DFT results

Within HSE06, SrRuP (P4/nmm) is found to have a minimum optical phonon frequency ω$_{min}$ at the Γ point (imaginary modes negative) of 82.29 cm^-1.
Within r2SCAN, AlPt$_2$Sr$_2$ (#71) is found to have an average net Bader charge per Sr atom of 1.33 e, an average net Bader charge per Pt atom of -1.98 e and an average net Bader charge per Al atom of 1.30 e.
Within r2SCAN+rVV10, P63/mmc Pt2Si3(0001) on P63/mmc MoSe2(0001) (remark: this method failed a lab check: work of separation) is found to have a work per unit area to separate the interface into two free surfaces of 0.69 J/m^2.
The (111) surface of ZrNb9 (P4/m) was studied in r2SCAN, where its E$_{surf}$ equals 2.27 J/m^2.
Within PBEsol, the (100) surface of Pd7GaAs2 (I4/mmm) (5.9 Å film) is found to have a computed bandgap energy of 0.00 eV.
Bi$_2$Ge$_3$Te$_6$ (#160) (300 K) was studied in r2SCAN+rVV10 (remark: metallic, and in good metals electrons carry most of the heat; the lattice part leaves out scattering by electrons, so may be too high), where its κ$_L$ equals 1.4 W/m-K, its lattice thermal conductivity without isotope scattering equals 1.4 W/m-K, its lattice thermal conductivity at a crystallite size of 100 nm equals 1.2 W/m-K, its phonon thermal diffusivity D$_{ph}$ equals 1.0 mm²/s, its ρc_v equals 1.33 MJ/(m³ K) and its heat-capacity-weighted anharmonic linewidth (% of frequency) equals 1.9.
CuMg$_3$Y$_2$ (#166) was studied in r2SCAN, where its E$_f$ equals -0.08 eV per atom.
Within N12, MoB4 (Immm) (remark: without LO-TO splitting) is found to have a highest optical phonon frequency at Γ of 871 cm^-1.
Within r2SCAN, Au$_2$NpSi$_2$ (#139) is found to have a resistivity–mean free path product along the worst axis of 22.7 ×10⁻¹⁶ Ω m².
U2RhC2 (I4/mmm) was studied in r2SCAN (remark: metallic, and in good metals electrons carry most of the heat), where its bulk/shear modulus ratio equals 2.98, its longitudinal elastic wave velocity (v$_l$) equals 4.26 km s⁻¹, its transverse sound velocity equals 2.05 km s⁻¹, its average elastic wave velocity v$_m$ equals 2.30 km s⁻¹, its T$_D$ equals 277 K and its minimum lattice thermal conductivity equals 0.76 W/m-K.
Within r2SCAN, Eu2O3 (C2/m) is found to have an opposite-spin valence band edge below the VBM of 1.06 eV and an onset of opposite-spin states above the bottom of the conduction band of 3.57 eV.
Within r2SCAN, amorphous Fe56B22P22 (remark: a learned potential made the glass) is found to have a ρ of 6.323 g/cc, a ⟨CN⟩ of 10.5, a mean bond distance of 2.385 Å and a formation energy per atom (E$_{form}$) of -0.0543 eV per atom.
Within r2SCAN, ThMn12-type Fe$_{12}$Zr is found to have a Zr 4d contribution to N(E$_F$) in states per eV per Zr atom of 0.32 and a Fe 3d contribution to N(E$_F$) in states per eV per Fe atom of 0.44.
Ir$_2$S$_3$ (#60) was studied in r2SCAN, where its 44 component of the elastic stiffness tensor in Voigt notation equals 139 GPa, its 55 component of the elastic stiffness tensor in Voigt notation equals 86.0 GPa and its 66 component of the elastic stiffness tensor in Voigt notation equals 97.7 GPa.
Within r2SCAN with HSE06 band edges, Mg on In's site in AgMg2InS4 (I-42m) (in the growth that favours it most) is found to have a ΔH$_f$ (E$_F$ = E$_{VBM}$ + E$_g$/2) of 0.50 eV.
Within r2SCAN, BiSn$_4$Pd$_3$Sr$_2$ (#115) is found to have an absorption cross section per unit volume of a small sphere in water from 400 to 700 nm of 21 μm²/μm³ and an absorption cross section per unit volume of a small sphere in water from 700 to 1350 nm of 5.6 μm²/μm³.
A S substitutional on P (SP) in Ca$_3$Si$_8$P$_{14}$ (#14) (Wyckoff position 4e at (0.41, 0.1, 0.29)) was studied in HSE06, where its (−/+) CTL above the VBM equals 1.05 eV and its (−/+) CTL below the CBM equals 0.48 eV.
CsAlF4 (I4/mcm) was studied in r2SCAN, where its conduction-band effective mass equals 0.49 m₀.
orthorhombic perovskite MoSrO$_3$ (#74) ((001)-plane biaxial strain: +1.6%) was studied in PET-OMAD-S (machine-learned potential), where its ΔE vs. the undeformed cell equals 5.026 meV per atom and its average in-plane stress (tensile positive) equals 4.080 GPa.
Within r2SCAN, La4Rh3Pt (Pmm2) is found to have a Pt 5d PDOS per atom integrated over occupied states of 8.9 and a mean energy of the filled platinum 5d states measured from the Fermi level of -3.54 eV.
Within r2SCAN+rVV10, amorphous Si50Y29La21 oxide (remark: a learned potential made the glass) is found to have an isochoric specific heat capacity from harmonic phonons at 100 K of 0.208 kJ/(kg K), an isochoric specific heat capacity from harmonic phonons at 150 K of 0.307 kJ/(kg K), an isochoric specific heat capacity from harmonic phonons at 200 K of 0.384 kJ/(kg K), an isochoric specific heat capacity from harmonic phonons at 250 K of 0.443 kJ/(kg K), an isochoric specific heat capacity from harmonic phonons at 300 K of 0.490 kJ/(kg K) and an isochoric specific heat capacity from harmonic phonons at 400 K of 0.557 kJ/(kg K).
WMnBaO$_6$ (#149) (uniaxially strained by +2% along [11$\bar{2}$0]) was studied in r2SCAN, where its minimum optical phonon frequency ω$_{min}$ at the Γ point (imaginary modes negative) equals 66.74 cm^-1.
Within PBEsol, In$_4$Rh$_6$NbTi (#139) is found to have a bulk modulus K of 166 GPa.
Within r2SCAN, AgPd$_2$Se (#63) is found to have an average net Bader charge per Pd atom of 0.02 e, an average net Bader charge per Ag atom of 0.09 e and an average net Bader charge per Se atom of -0.14 e.
Within r2SCAN+SOC, Ga$_2$Cu$_2$Se$_3$S (#5) (remark: The undoped crystal's own electrons and holes change the coefficient by 10 μV/K or more up to 10¹⁸ per cm³ at 900 K, and the second set's often at heavier doping and lower temperature too. Those values hang on the gap, and on giving electrons and holes the same relaxation time. r2SCAN usually makes a gap too narrow. HSE06 gives these bands a gap of 1.51 eV) is found to have an intrinsic carrier concentration at 600 K of 1.4e+16 per cm³ and an intrinsic carrier concentration at 900 K of 3.3e+17 per cm³.
SnScMg$_2$ (#123) was studied in HSE06 (remark: without LO-TO splitting), where its highest optical phonon frequency at Γ equals 272 cm^-1.
Within r2SCAN, a Ba substitutional on Si (BaSi) in glassy SiO (atomic ratio Si:O = 33.3:66.7) (mean across sites) (remark: the same calculation in HSE06 failed its lab check; a learned potential made the glass) is found to have a (−/0) CTL above the VBM of 2.81 eV, a (2−/−) CTL above the VBM of 3.37 eV and a (2−/0) CTL above the VBM of 3.09 eV.
Within r2SCAN+U, ZnFeC$_2$O$_6$ (#148) (remark: without scattering by spins) is found to have a r2SCAN+U phonon thermal conductivity in the a direction at 300 K from Boltzmann transport theory of 5.67 W/m-K, a lattice thermal conductivity along the b axis at 300 K (BTE, r2SCAN+U) of 5.81 W/m-K, a r²SCAN+U Boltzmann transport lattice thermal conductivity κ$_{lat}$ along [001] at 300 K of 5.27 W/m-K, a maximum directional κ$_L$ at 300 K from the r2SCAN+U phonon Boltzmann transport equation of 5.89 W/m-K and an average κ$_L$ at 300 K without isotope scattering (r2SCAN+U, phonon BTE) of 5.52 W/m-K.
Tl$_2$Li$_2$STe$_3$ (#5) ((001)-plane biaxial strain: +1%) was studied in PBEsol, where its minimum optical phonon frequency ω$_{min}$ at the Γ point (imaginary modes negative) equals 36.58 cm^-1.
MgLi$_2$SbS$_4$ (#74) was studied in r2SCAN, where its lightness (L*) equals 55, its colour parameter a* equals -2, its b* value equals -2 and its metric chroma C*$_{ab}$ equals 3.
Within r2SCAN, Zr$_3$Mg$_5$ (#123) is found to have a Zr 4d PDOS per atom integrated over occupied states of 3.2 and a mean energy of the filled zirconium 4d states measured from the Fermi level of -1.46 eV.
Within LDA, YMg$_6$Sr (#123) is found to have an E$_f$ of -0.02 eV per atom.